Simulation summary

tetragonal TiBaO3 | BLYP (remark: doubtful: it relaxed to a cell whose proportions differ from the given one's by over 8%) | volume of the unit cell 72.34 Å³ | number of formula units Z 1
SiTe2 (space group No. 186) | r2SCAN+rVV10 | volume of the unit cell (Z = 2) 166.9 Å³ | volume per atom 27.82 Å³
Al4Sc4Y5 (space group No. 12) | r2SCAN | volume of the unit cell (Z = 2) 660.4 Å³
AlTa3B8 (space group No. 191) | r2SCAN+rVV10 | volume of the unit cell 107.9 Å³ | number of formula units Z 1
Pb2S3 (space group P21/c) | HSE06 | volume of the unit cell 516.7 Å³ | number of atoms in the cell 20 | volume per atom 25.84 Å³
Ga3AlHg4Co4Rh4 (space group No. 215) | PBEsol | volume of the unit cell 229.0 Å³ | number of formula units Z 1
Ga16Ni3Sc4 (space group No. 123) | r2SCAN | volume of the unit cell (Z = 1) 368.7 Å³
TiLi4O4 (space group No. 63) | PBE | volume of the unit cell (Z = 4) 366.1 Å³
In5Ga3P8 (space group C2/m) | PBEsol | volume of the unit cell 603.4 Å³ | number of atoms in the cell 32 | volume per atom 18.86 Å³
TiGe (space group Cmcm) | r2SCAN | volume of the unit cell 127.8 Å³ | number of formula units Z 4
Ba2C3 (space group Pnnm) | PBEsol | volume of the unit cell (10 atoms) 226.7 Å³ | volume per atom 22.67 Å³
Bi2Sr2Ba2O (space group No. 139) | r2SCAN+rVV10 | volume of the unit cell (Z = 2) 471.5 Å³
TiSiP2TeO12 (space group No. 2) | r2SCAN+U+rVV10 | volume of the unit cell 438.3 Å³ | number of atoms in the cell 34 | volume per atom 12.89 Å³
paraelectric K2SeO4 | r2SCAN | volume of the unit cell (28 atoms) 473.2 Å³ | volume per atom 16.90 Å³
PdNi3 (space group Fm-3m) | MEAM (force field) | volume of the unit cell (16 atoms) 193.0 Å³
Ti4ZrN5 (space group No. 87) | r2SCAN | volume of the unit cell 201.2 Å³ | number of atoms in the cell 20